DFT results

compound & space group & method & result & experiment \\
\hline
Cu$_2$(NO$_3$)$_4$·5H$_2$O & C2/c, #15 & r2SCAN+U+rVV10 & E above hull 0.0 meV atom⁻¹; ρ 2.57 g/cm³ & Cu(NO3)2(H2O)2.5 (alloy, C2/c): density = 2.38 g/cm³ (single crystal, X-ray density, X-ray diffraction) \\
C$_{20}$H$_{30}$MnN$_{16}$O$_4$S$_2$ & P-1, #2 & r2SCAN+rVV10 & E above hull 286 meV atom⁻¹; cohesive energy 4.51 eV/atom; ρ 1.54 g/cm³ & - \\
S2 V1 & P-6m2, #187 & r2SCAN+rVV10 & E above hull 35 meV atom⁻¹; cohesive energy 4.72 eV/atom; ρ 3.32 g/cm³ & - \\
Au1 I4 Sb1 & C2/c, #15 & r2SCAN+rVV10 & E above hull 81 meV atom⁻¹; cohesive energy 2.25 eV/atom; ρ 5.03 g/cm³; E$_{form}$ (SOC) -0.150 eV/atom & - \\